{"formula": "monoclinic CK2N2", "sg": "No. 12", "xc": "DFT (r2SCAN)", "vibrational entropy (50 K) [J/(mol K)]": 13.0, "vibrational entropy (100 K) [J/(mol K)]": 45.0, "vibrational entropy (200 K) [J/(mol K)]": 97.0, "vibrational entropy (298 K) [J/(mol K)]": 133.0, "vibrational entropy (600 K) [J/(mol K)]": 205.0, "vibrational entropy (1000 K) [J/(mol K)]": 262.5}
{"formula": "orthorhombic BiInO3", "sg": "No. 62", "xc": "DFT (r2SCAN)", "vibrational entropy (50 K) [J/(mol K)]": 14.0, "vibrational entropy (100 K) [J/(mol K)]": 41.0, "vibrational entropy (200 K) [J/(mol K)]": 91.0, "vibrational entropy (298 K) [J/(mol K)]": 130.0, "vibrational entropy (600 K) [J/(mol K)]": 209.5, "vibrational entropy (1000 K) [J/(mol K)]": 271.5}
{"formula": "monoclinic AgO3P", "sg": "No. 14", "xc": "DFT (r2SCAN)", "vibrational entropy (50 K) [J/(mol K)]": 19.0, "vibrational entropy (100 K) [J/(mol K)]": 44.5, "vibrational entropy (200 K) [J/(mol K)]": 85.0, "vibrational entropy (298 K) [J/(mol K)]": 116.5, "vibrational entropy (600 K) [J/(mol K)]": 185.0, "vibrational entropy (1000 K) [J/(mol K)]": 243.0}
{"formula": "rhombohedral CdF6Pt", "sg": "No. 148", "xc": "DFT (r2SCAN)", "vibrational entropy (50 K) [J/(mol K)]": 28.0, "vibrational entropy (100 K) [J/(mol K)]": 72.8, "vibrational entropy (200 K) [J/(mol K)]": 152.0, "vibrational entropy (298 K) [J/(mol K)]": 212.8, "vibrational entropy (600 K) [J/(mol K)]": 338.4, "vibrational entropy (1000 K) [J/(mol K)]": 436.8}
{"formula": "KBe2(BO3)F2", "sg": "R32", "xc": "DFT (r2SCAN)", "vibrational entropy (50 K) [J/(mol K)]": 14.4, "vibrational entropy (100 K) [J/(mol K)]": 45.0, "vibrational entropy (200 K) [J/(mol K)]": 102.6, "vibrational entropy (298 K) [J/(mol K)]": 151.2, "vibrational entropy (600 K) [J/(mol K)]": 267.3, "vibrational entropy (1000 K) [J/(mol K)]": 369.9}
{"formula": "CInNb2 MAX phase", "xc": "DFT (r2SCAN)", "vibrational entropy (50 K) [J/(mol K)]": 7.6, "vibrational entropy (100 K) [J/(mol K)]": 30.4, "vibrational entropy (200 K) [J/(mol K)]": 72.4, "vibrational entropy (298 K) [J/(mol K)]": 103.6, "vibrational entropy (600 K) [J/(mol K)]": 166.8, "vibrational entropy (1000 K) [J/(mol K)]": 216.0}
{"formula": "monoclinic BaNiO6Se2", "sg": "No. 15", "xc": "r²SCAN+U", "vibrational entropy (50 K) [J/(mol K)]": 31, "vibrational entropy (100 K) [J/(mol K)]": 86, "vibrational entropy (200 K) [J/(mol K)]": 179, "vibrational entropy (298 K) [J/(mol K)]": 250, "vibrational entropy (600 K) [J/(mol K)]": 400, "vibrational entropy (1000 K) [J/(mol K)]": 521}
{"formula": "monoclinic AgF6MgNi", "sg": "No. 15", "xc": "r²SCAN+U", "vibrational entropy (50 K) [J/(mol K)]": 15.3, "vibrational entropy (100 K) [J/(mol K)]": 54.9, "vibrational entropy (200 K) [J/(mol K)]": 141.3, "vibrational entropy (298 K) [J/(mol K)]": 211.5, "vibrational entropy (600 K) [J/(mol K)]": 354.6, "vibrational entropy (1000 K) [J/(mol K)]": 466.2}
{"formula": "monoclinic B4GaNa3O9", "sg": "No. 11", "xc": "DFT (r2SCAN)", "vibrational entropy (50 K) [J/(mol K)]": 14, "vibrational entropy (100 K) [J/(mol K)]": 60, "vibrational entropy (200 K) [J/(mol K)]": 160, "vibrational entropy (298 K) [J/(mol K)]": 250, "vibrational entropy (600 K) [J/(mol K)]": 466, "vibrational entropy (1000 K) [J/(mol K)]": 658}
{"formula": "tetragonal Ba4Sb4Ti", "sg": "No. 137", "xc": "r²SCAN+rVV10", "vibrational entropy (50 K) [J/(mol K)]": 88.2, "vibrational entropy (100 K) [J/(mol K)]": 199.8, "vibrational entropy (200 K) [J/(mol K)]": 339.3, "vibrational entropy (298 K) [J/(mol K)]": 425.7, "vibrational entropy (600 K) [J/(mol K)]": 580.5, "vibrational entropy (1000 K) [J/(mol K)]": 694.8}
{"formula": "trigonal As2CaZn2", "sg": "No. 164", "xc": "DFT (r2SCAN)", "vibrational entropy (50 K) [J/(mol K)]": 18.5, "vibrational entropy (100 K) [J/(mol K)]": 61.5, "vibrational entropy (200 K) [J/(mol K)]": 131.5, "vibrational entropy (298 K) [J/(mol K)]": 177.5, "vibrational entropy (600 K) [J/(mol K)]": 262.5, "vibrational entropy (1000 K) [J/(mol K)]": 326.0}
{"formula": "tetragonal AgInMn2S4", "sg": "No. 121", "xc": "DFT (r2SCAN)", "vibrational entropy (50 K) [J/(mol K)]": 44.0, "vibrational entropy (100 K) [J/(mol K)]": 104.0, "vibrational entropy (200 K) [J/(mol K)]": 203.2, "vibrational entropy (298 K) [J/(mol K)]": 273.6, "vibrational entropy (600 K) [J/(mol K)]": 406.4, "vibrational entropy (1000 K) [J/(mol K)]": 507.2}
{"formula": "cubic La2O7Pt2", "sg": "No. 227", "xc": "DFT (r2SCAN)", "vibrational entropy (50 K) [J/(mol K)]": 18, "vibrational entropy (100 K) [J/(mol K)]": 60, "vibrational entropy (200 K) [J/(mol K)]": 151, "vibrational entropy (298 K) [J/(mol K)]": 228, "vibrational entropy (600 K) [J/(mol K)]": 395, "vibrational entropy (1000 K) [J/(mol K)]": 529}
{"formula": "orthorhombic STa2", "sg": "No. 57", "xc": "DFT (r2SCAN)", "vibrational entropy (50 K) [J/(mol K)]": 8.7, "vibrational entropy (100 K) [J/(mol K)]": 30.0, "vibrational entropy (200 K) [J/(mol K)]": 67.2, "vibrational entropy (298 K) [J/(mol K)]": 93.3, "vibrational entropy (600 K) [J/(mol K)]": 143.4, "vibrational entropy (1000 K) [J/(mol K)]": 180.9}
{"formula": "rhombohedral B6GaO18ScSr6", "sg": "No. 148", "xc": "DFT (r2SCAN)", "vibrational entropy (50 K) [J/(mol K)]": 32, "vibrational entropy (100 K) [J/(mol K)]": 141, "vibrational entropy (200 K) [J/(mol K)]": 374, "vibrational entropy (298 K) [J/(mol K)]": 570, "vibrational entropy (600 K) [J/(mol K)]": 1002, "vibrational entropy (1000 K) [J/(mol K)]": 1373}
{"formula": "cubic RuSeTe", "sg": "No. 198", "xc": "DFT (r2SCAN)", "vibrational entropy (50 K) [J/(mol K)]": 5.4, "vibrational entropy (100 K) [J/(mol K)]": 25.2, "vibrational entropy (200 K) [J/(mol K)]": 63.6, "vibrational entropy (298 K) [J/(mol K)]": 90.3, "vibrational entropy (600 K) [J/(mol K)]": 141.0, "vibrational entropy (1000 K) [J/(mol K)]": 178.8}
{"formula": "monoclinic CaGeO3", "sg": "No. 15", "experimental value": "CaGeO3 (triclinic, P-1): standard entropy 87.4 J/(mol K) (298 K)", "xc": "DFT (r2SCAN)", "vibrational entropy (50 K) [J/(mol K)]": 5.5, "vibrational entropy (100 K) [J/(mol K)]": 23.0, "vibrational entropy (200 K) [J/(mol K)]": 63.0, "vibrational entropy (298 K) [J/(mol K)]": 96.5, "vibrational entropy (600 K) [J/(mol K)]": 170.5, "vibrational entropy (1000 K) [J/(mol K)]": 230.5}
{"formula": "tetragonal O2Ru", "sg": "No. 136", "xc": "DFT (r2SCAN)", "vibrational entropy (50 K) [J/(mol K)]": 1.2, "vibrational entropy (100 K) [J/(mol K)]": 7.5, "vibrational entropy (200 K) [J/(mol K)]": 26.7, "vibrational entropy (298 K) [J/(mol K)]": 45.3, "vibrational entropy (600 K) [J/(mol K)]": 89.1, "vibrational entropy (1000 K) [J/(mol K)]": 125.1}
{"formula": "Ca2V2O7", "sg": "P-1", "experimental value": "standard entropy 220.5 J/(mol K) (298 K)", "xc": "DFT (r2SCAN)", "vibrational entropy (50 K) [J/(mol K)]": 12, "vibrational entropy (100 K) [J/(mol K)]": 52, "vibrational entropy (200 K) [J/(mol K)]": 140, "vibrational entropy (298 K) [J/(mol K)]": 213, "vibrational entropy (600 K) [J/(mol K)]": 374, "vibrational entropy (1000 K) [J/(mol K)]": 506}
{"formula": "monoclinic Ga6Mn5", "sg": "No. 12", "xc": "DFT (r2SCAN)", "vibrational entropy (50 K) [J/(mol K)]": 30, "vibrational entropy (100 K) [J/(mol K)]": 117, "vibrational entropy (200 K) [J/(mol K)]": 265, "vibrational entropy (298 K) [J/(mol K)]": 366, "vibrational entropy (600 K) [J/(mol K)]": 552, "vibrational entropy (1000 K) [J/(mol K)]": 691}
{"formula": "LiGeNbO5", "sg": "Pnma", "xc": "DFT (r2SCAN)", "vibrational entropy (50 K) [J/(mol K)]": 8.8, "vibrational entropy (100 K) [J/(mol K)]": 35.2, "vibrational entropy (200 K) [J/(mol K)]": 96.0, "vibrational entropy (298 K) [J/(mol K)]": 148.8, "vibrational entropy (600 K) [J/(mol K)]": 264.8, "vibrational entropy (1000 K) [J/(mol K)]": 360.8}
{"formula": "Ba2OsH6", "sg": "Fm-3m", "xc": "DFT (r2SCAN)", "vibrational entropy (50 K) [J/(mol K)]": 25.2, "vibrational entropy (100 K) [J/(mol K)]": 63.0, "vibrational entropy (200 K) [J/(mol K)]": 115.2, "vibrational entropy (298 K) [J/(mol K)]": 155.7, "vibrational entropy (600 K) [J/(mol K)]": 254.7, "vibrational entropy (1000 K) [J/(mol K)]": 348.3}
{"formula": "triclinic C18H20MnN4O8", "sg": "No. 2", "xc": "r²SCAN+rVV10", "vibrational entropy (50 K) [J/(mol K)]": 71, "vibrational entropy (100 K) [J/(mol K)]": 189, "vibrational entropy (200 K) [J/(mol K)]": 398, "vibrational entropy (298 K) [J/(mol K)]": 571, "vibrational entropy (600 K) [J/(mol K)]": 1025, "vibrational entropy (1000 K) [J/(mol K)]": 1489}
{"formula": "Ti5Ge3O", "sg": "P63/mcm", "xc": "DFT (r2SCAN)", "vibrational entropy (50 K) [J/(mol K)]": 9.0, "vibrational entropy (100 K) [J/(mol K)]": 49.5, "vibrational entropy (200 K) [J/(mol K)]": 145.8, "vibrational entropy (298 K) [J/(mol K)]": 221.4, "vibrational entropy (600 K) [J/(mol K)]": 368.1, "vibrational entropy (1000 K) [J/(mol K)]": 480.6}
{"formula": "monoclinic FeO6V2", "sg": "No. 12", "experimental value": "FeO6V2 (phase not stated): standard entropy 197 J/(mol K) (298 K)", "xc": "r²SCAN+U", "vibrational entropy (50 K) [J/(mol K)]": 9.0, "vibrational entropy (100 K) [J/(mol K)]": 37.8, "vibrational entropy (200 K) [J/(mol K)]": 106.2, "vibrational entropy (298 K) [J/(mol K)]": 164.7, "vibrational entropy (600 K) [J/(mol K)]": 295.2, "vibrational entropy (1000 K) [J/(mol K)]": 403.2}
{"formula": "monoclinic MgSe3Zr", "sg": "No. 11", "xc": "r²SCAN+rVV10", "vibrational entropy (50 K) [J/(mol K)]": 19.5, "vibrational entropy (100 K) [J/(mol K)]": 61.5, "vibrational entropy (200 K) [J/(mol K)]": 129.5, "vibrational entropy (298 K) [J/(mol K)]": 175.5, "vibrational entropy (600 K) [J/(mol K)]": 260.0, "vibrational entropy (1000 K) [J/(mol K)]": 323.0}
{"formula": "trigonal GeMnO6Te", "sg": "No. 163", "xc": "r²SCAN+U", "vibrational entropy (50 K) [J/(mol K)]": 7.2, "vibrational entropy (100 K) [J/(mol K)]": 32.4, "vibrational entropy (200 K) [J/(mol K)]": 93.6, "vibrational entropy (298 K) [J/(mol K)]": 149.4, "vibrational entropy (600 K) [J/(mol K)]": 279.9, "vibrational entropy (1000 K) [J/(mol K)]": 387.9}
{"formula": "tetragonal As2Ba2OSr2", "sg": "No. 139", "xc": "r²SCAN+rVV10", "vibrational entropy (50 K) [J/(mol K)]": 46.9, "vibrational entropy (100 K) [J/(mol K)]": 121.1, "vibrational entropy (200 K) [J/(mol K)]": 222.6, "vibrational entropy (298 K) [J/(mol K)]": 287.7, "vibrational entropy (600 K) [J/(mol K)]": 406.7, "vibrational entropy (1000 K) [J/(mol K)]": 494.9}
{"formula": "monoclinic AsGeSe", "sg": "No. 12", "xc": "r²SCAN+rVV10", "vibrational entropy (50 K) [J/(mol K)]": 15.6, "vibrational entropy (100 K) [J/(mol K)]": 40.5, "vibrational entropy (200 K) [J/(mol K)]": 80.1, "vibrational entropy (298 K) [J/(mol K)]": 107.4, "vibrational entropy (600 K) [J/(mol K)]": 157.8, "vibrational entropy (1000 K) [J/(mol K)]": 195.6}
{"formula": "L12 Pt3Ti", "sg": "No. 221", "xc": "DFT (r2SCAN)", "vibrational entropy (50 K) [J/(mol K)]": 16.4, "vibrational entropy (100 K) [J/(mol K)]": 54.0, "vibrational entropy (200 K) [J/(mol K)]": 111.2, "vibrational entropy (298 K) [J/(mol K)]": 148.8, "vibrational entropy (600 K) [J/(mol K)]": 216.8, "vibrational entropy (1000 K) [J/(mol K)]": 267.6}
{"formula": "monoclinic La2O7Si2", "sg": "No. 14", "xc": "DFT (r2SCAN)", "vibrational entropy (50 K) [J/(mol K)]": 22, "vibrational entropy (100 K) [J/(mol K)]": 66, "vibrational entropy (200 K) [J/(mol K)]": 150, "vibrational entropy (298 K) [J/(mol K)]": 220, "vibrational entropy (600 K) [J/(mol K)]": 375, "vibrational entropy (1000 K) [J/(mol K)]": 506}
{"formula": "monoclinic O6Ti2W", "sg": "No. 12", "xc": "r²SCAN+U", "vibrational entropy (50 K) [J/(mol K)]": 7.2, "vibrational entropy (100 K) [J/(mol K)]": 30.6, "vibrational entropy (200 K) [J/(mol K)]": 92.7, "vibrational entropy (298 K) [J/(mol K)]": 153.0, "vibrational entropy (600 K) [J/(mol K)]": 286.2, "vibrational entropy (1000 K) [J/(mol K)]": 395.1}